Compound, Space group, Method, Result
CdHfTeO6, P321, r²SCANh, calculated minimum vertical gap between the valence and conduction bands 4.34 eV; volumetric mass density 7.66 g cm⁻³
Ni2PdI6, P-31m, r²SCAN+rVV10, calculated minimum vertical gap between the valence and conduction bands 0.73 eV